[DFT (r2SCAN)] MgZr6O12 (R-3, #148): magnetic moment = 1.93 μB per formula unit
[DFT (r2SCAN)] Al5B12 (P6/mmm, #191): net magnetisation per formula unit = 0.00 μ_B
[r²SCAN+rVV10] Tl2CdCl4 (P4/mmm, #123): net magnetic moment = 0.00 μB per formula unit
[DFT (LDA)] LaNiO3 (R-3c): total magnetic moment per formula unit = 0.00 μB
[r²SCAN+rVV10] ZrSn6F16 (C2/c, #15): magnetic moment = 0.00 μB/formula unit
[DFT (r2SCAN)] Ti4Cr2C3P3 (C2/c, #15): total magnetic moment = 0.00 μB per formula unit
[r²SCAN+rVV10] KBiO2 (R-3m): total magnetic moment = 0.00 μB per formula unit
[DFT (r2SCAN)] BaCuTiS3 (Cmcm, #63) (remark: the magnetic order is undecided): total magnetic moment per formula unit = 1.00 μB
[DFT-PBE] copper(I) tetracyanoborate (P-43m, #215): total spin moment = 0.00 μB/formula unit
[HSE06+D3(BJ)] Mo2TiVSe8 (Pmm2, #25) (remark: another spin order may be lower): total magnetic moment = 0.83 μB per formula unit
[r²SCAN+rVV10] alpha-stannous oxide (P4/nmm, #129): magnetic moment per formula unit = 0.00 μB
[optB86b-vdW] Cs2AcTe2 (R-3m, #166): total magnetic moment = 0.00 μB per formula unit
[DFT (r2SCAN)] Mn5Ir2PtN (P4/mmm, #123): magnetic moment = 0.00 μB per formula unit
[r²SCAN+rVV10] Ca3Bi2Te6 (P2/m, #10): total magnetic moment = 0.00 μB per formula unit
[DFT (r2SCAN)] Nb2Be17 (I4/mcm): magnetic moment = 0.00 μB/formula unit
[r²SCAN+rVV10] TiNiSi-type MnNiGe: total spin moment = 3.3 μB/formula unit
[DFT (r2SCAN)] La5Fe2Au (I4/mcm, #140): magnetic moment per formula unit = 0.00 μB
[DFT (r2SCAN)] Sc2Sn3TeO12 (Cmmm): total magnetic moment per formula unit = 0.00 μB
[DFT (r2SCAN)] Ca3AsBr3 (Pm-3m, #221): total spin moment = 0.00 μB per formula unit
[DFT (r2SCAN)] Y11Ag4In9 (Cmmm): magnetic moment = 0.00 μB per formula unit
[DFT (r2SCAN)] MgSi3 (P2_1/c, #14): magnetic moment per formula unit = 0.00 μB
[r²SCAN+D4] ScAsTe (Pnma): total spin moment per formula unit = 0.00 μB
[SOGGA] Mn2Co3Si (P6_3/mmc, #194): net magnetic moment = 9.20 μB/formula unit
[DFT (r2SCAN)] merwinite (tricalcium magnesium disilicate): net moment = 0.00 μB/formula unit
[DFT (r2SCAN)] Sr3Ca2SnS6 (Cmcm): magnetic moment = 0.00 μB per formula unit
[DFT (r2SCAN)] Nb2MoZn6 (I4/mmm, #139): total magnetic moment per formula unit = 0.00 μB
[r²SCAN+U] cubic perovskite lanthanum manganite: net magnetisation per formula unit = 4.0 μ_B
[DFT (r2SCAN)] Nb3Fe8Zn (R3m, #160): magnetic moment = 0.00 μB/formula unit
[DFT (r2SCAN)] Cr7B10 (Cmmm, #65): net magnetic moment = 0.23 μB per formula unit
[DFT (r2SCAN)] LiHgAs (P6_3mc, #186): magnetic moment per formula unit = 0.00 μB
[r²SCAN+D3(BJ)] VPt2S5Se (P3m1) (remark: another spin order may be lower): total spin moment = 1.04 μB per formula unit
[AM05] hausmannite (trimanganese tetraoxide) (remark: in its own antiferromagnetic order): magnetic moment per formula unit = 0.00 μB